Computed values

Crystal; Space group; Functional; Result
Sr3Te2S; I4/mmm; r2SCAN+rVV10; "average phonon frequency of the Sr atoms 109 cm⁻¹; average phonon frequency of the Te atoms 97 cm⁻¹; average phonon frequency of the S atoms 157 cm⁻¹"
Ba3BiN; P63/mmc; r2SCAN+rVV10; "average phonon frequency of the Ba atoms 81 cm⁻¹; average phonon frequency of the Bi atoms 55 cm⁻¹; average phonon frequency of the N atoms 301 cm⁻¹"
BaFeS2O8; P-1; r2SCAN+U; "average phonon frequency of the Ba atoms 91 cm⁻¹; average phonon frequency of the Fe atoms 198 cm⁻¹; average phonon frequency of the S atoms 686 cm⁻¹; average phonon frequency of the O atoms 501 cm⁻¹"
VMg14SrO16; Pmmm; r2SCAN+U; "average phonon frequency of the Sr atoms 220 cm⁻¹; average phonon frequency of the Mg atoms 319 cm⁻¹; average phonon frequency of the V atoms 294 cm⁻¹; average phonon frequency of the O atoms 416 cm⁻¹"
NbLaO4; P2/c; r²SCAN; "average phonon frequency of the La atoms 141 cm⁻¹; average phonon frequency of the Nb atoms 259 cm⁻¹; average phonon frequency of the O atoms 415 cm⁻¹"
Gd2Ru2O7; Fd-3m; r²SCAN; "average phonon frequency of the Gd atoms 125 cm⁻¹; average phonon frequency of the Ru atoms 242 cm⁻¹; average phonon frequency of the O atoms 430 cm⁻¹"
NiSi2P3; Imm2; r²SCAN; "average phonon frequency of the Ni atoms 197 cm⁻¹; average phonon frequency of the Si atoms 346 cm⁻¹; average phonon frequency of the P atoms 326 cm⁻¹"
CaRu2P2; I4/mmm; r²SCAN; "average phonon frequency of the Ca atoms 174 cm⁻¹; average phonon frequency of the Ru atoms 197 cm⁻¹; average phonon frequency of the P atoms 321 cm⁻¹"